DFT results

compound & space group & functional & Fröhlich coupling constant α for electrons & electron-polaron binding energy E$_b$ [meV] & hole Fröhlich coupling constant & hole polaron stabilization energy [meV] & m* (hole polaron) [m_e] & average energy of the polar longitudinal-optic modes [meV] \\
\hline
RhAs$_2$ & P2$_1$/c & DFT-r2SCAN & 0.150 & 4.7 & 0.147 & 4.5 & 0.48 & 31 \\